Computed values

[r2SCAN meta-GGA] Ni5Pt2Cu2 (C2/m): cell volume V (Z = 2) = 214.9 Å³
[r2SCAN+rVV10] FePb2Sb (C2/m): cell volume V (Z = 40) = 4346 Å³
[HISS] PtRhCuAl (P42/mmc): cell volume V = 105.3 Å³, number of atoms in the cell = 8
[PET-MAD-S 1.6 (machine-learned potential)] Cu2In5Sn (P4mm): cell volume V (8 atoms) = 173.7 Å³
[r2SCAN meta-GGA] InAgZr2O6 (I-42m): cell volume V (Z = 2) = 258.5 Å³
[r2SCAN+rVV10] ZrTa2SnSe8 (P2/m): cell volume V = 297.4 Å³, number of atoms in the cell = 12
[DFT (PBE)] BaLa2CoO5 (I4/mcm): cell volume V = 559.4 Å³, number of formula units Z = 4, volume per atom = 15.54 Å³
[HSE06 hybrid DFT] Na2ZrSe3 (C2/m): cell volume V = 577.7 Å³, number of atoms in the cell = 24
[GFN1-xTB (tight binding)] Ga5BAs6 (Pm): cell volume V = 264.2 Å³, number of formula units Z = 1, volume per atom = 22.01 Å³
[SCAN] BaRh2Ir2Si4 (C2/m): cell volume V (18 atoms) = 311.6 Å³
[vdW-DF3-opt2] LiBrO3·H2O (P1): cell volume V = 92.00 Å³, number of formula units Z = 1
[r2SCAN meta-GGA] BaZr27Bi18N18 (P3m1): cell volume V (64 atoms) = 1373 Å³, volume per atom = 21.45 Å³
[r2SCAN meta-GGA] Ca2AgBiS4 (P2/m): cell volume V (Z = 1) = 183.6 Å³
[vdW-DF-C09] Sc2GeSb2S7 (P-3m1): cell volume V = 263.8 Å³, number of atoms in the cell = 12, volume per atom = 21.98 Å³
[GFN1-xTB (tight binding)] In2AlGaP3As (Pm): cell volume V = 386.6 Å³, number of formula units Z = 2
[r2SCAN+D3(BJ)] CaFCl (P4/nmm): cell volume V = 101.1 Å³, number of atoms in the cell = 6